Simulation summary

crystal, symmetry, case, functional, electronic heat capacity coefficient γ [mJ/(mol K²)]
Mg2Sc2Ni, I4/mmm, -, PBEsol+DMFT, 7.010
RuCaN, P4₂/mmc, -, PBEsol+DMFT, 4.740
Ru₅Ge, P2/m, +1% uniaxial strain parallel to [010], PBEsol+DMFT, 18.126
VSiGe, P3₂12, -, PBEsol+DMFT, 7.008